formula & functional & remark & minimum thermal conductivity κ$_{min}$ at 300 K from the Cahill model [W/m·K] & Cahill-Pohl lower limit to the thermal conductivity at high T [W/m·K] & compressional wave velocity [km s⁻¹] & transverse speed of sound [km s⁻¹] \\
\hline
melt-quenched amorphous Ta$_{2}$O$_{5}$-Nb$_{2}$O$_{5}$ (molar ratio 86:14) & r²SCAN+rVV10 & a learned potential made the glass & 0.75 & 0.81 & 4.04 & 2.19 \\
melt-quenched amorphous Se$_{70}$Te$_{25}$As$_{5}$ & r²SCAN+rVV10 & a learned potential made the glass; its conductivities tend to be high & 0.22 & 0.22 & 1.96 & 1.03 \\
amorphous La95Zr5 oxide & r²SCAN+rVV10 & a learned potential made the glass & 0.67 & 0.71 & 4.28 & 2.15 \\
melt-quenched amorphous B$_{30}$C$_{35}$Si$_{35}$ (mass density 2.308 g cm⁻³) & r²SCAN+rVV10 & a learned potential made the glass & 1.5 & 2.2 & 9.58 & 5.91 \\
amorphous Si83La17 oxide & r²SCAN+rVV10 & a learned potential made the glass & 0.93 & 1.0 & 5.20 & 2.98 \\
melt-quenched amorphous Se$_{68}$Ge$_{23}$Te$_{9}$ & r²SCAN+rVV10 & a learned potential made the glass; its conductivities tend to be high & 0.24 & 0.24 & 2.06 & 1.12 \\
amorphous Ge22S78 & r²SCAN+rVV10 & a learned potential made the glass; its conductivities tend to be high & 0.29 & 0.30 & 2.36 & 1.29 \\
melt-quenched amorphous Al$_{2}$O$_{3}$–HfO$_{2}$ (60 mol% Al$_{2}$O$_{3}$, 40 mol% HfO$_{2}$) & r²SCAN+rVV10 & a learned potential made the glass & 1.2 & 1.5 & 6.37 & 3.43 \\
melt-quenched amorphous Se$_{37}$As$_{35}$Ge$_{23}$Ag$_{5}$ & r²SCAN+rVV10 & a learned potential made the glass; its conductivities tend to be high & 0.36 & 0.37 & 2.78 & 1.52 \\
melt-quenched amorphous As$_{50}$Te$_{33}$Sb$_{17}$ & r²SCAN+rVV10 & a learned potential made the glass; its conductivities tend to be high & 0.29 & 0.29 & 2.43 & 1.32 \\
melt-quenched amorphous HfO$_{2}$–Y$_{2}$O$_{3}$ (70.1 mol% HfO$_{2}$, 29.9 mol% Y$_{2}$O$_{3}$) & r²SCAN+rVV10 & a learned potential made the glass & 0.90 & 1.0 & 4.89 & 2.53 \\
melt-quenched amorphous SiO$_{2}$–CaO (61 mol% SiO$_{2}$, 39 mol% CaO) & r²SCAN+rVV10 & a learned potential made the glass & 1.0 & 1.2 & 5.80 & 3.14 \\